Simulation summary

formula & symmetry & method & remark & result \\
\hline
rhenium osmium boride (Re₅Os₂B₄) & R3m, No. 160 & DFT (r2SCAN) & - & unit cell volume (hexagonal axes) 382.5 Å³; number of formula units Z 3; volume per atom 11.59 Å³ \\
MoTe2Se2Br & P-1 & r2SCAN+rVV10 & - & unit cell volume (12 atoms) 334.0 Å³ \\
V₄SnN₂Se & P-6m2, No. 187 & DFT (r2SCAN) & doubtful & unit cell volume 105.6 Å³; number of formula units Z 1; volume per atom 13.20 Å³ \\
Be₂F₃I & Cm, No. 8 & rev-vdW-DF2 & - & unit-cell volume (Z = 2) 228.1 Å³; volume per atom 19.01 Å³ \\
chalcopyrite CuGaS₂ & - & PET-MAD-S 1.6 (machine-learned potential) & - & conventional cell volume (Z = 4) 298.2 Å³ \\
CsRbIrCl4Br2 & I-4m2 & GAM & - & unit cell volume (18 atoms) 572.2 Å³; volume per atom 31.79 Å³ \\
Sn2PtS6 & C2/m & rev-vdW-DF2 & - & unit-cell volume 387.5 Å³; number of atoms in the cell 18 \\
lanthanum palladium arsenide (LaPd₂As₂) & I4/mmm, No. 139 & B3LYP & - & volume of the conventional unit cell 206.0 Å³; number of atoms in the cell 10 \\